- Cu2LaO2Te2Y (P4mm, #99), CB electrons: r2SCAN with spin–orbit coupling Seebeck coefficient at 300 K (doping 1e+18 per cm³) -558 μV/K, Seebeck coefficient at 300 K (doping 1e+19 per cm³) -360 μV/K, Seebeck coefficient at 300 K (doping 1e+20 per cm³) -167 μV/K, Seebeck coefficient at 300 K (doping 1e+21 per cm³) -44 μV/K
- In3Mg3Rh2Zn (P-62m, #189): r2SCAN reflectance (450 nm) 55 %, reflectance (550 nm) 57 %, reflectance (633 nm) 65 %, reflectance (650 nm) 66 %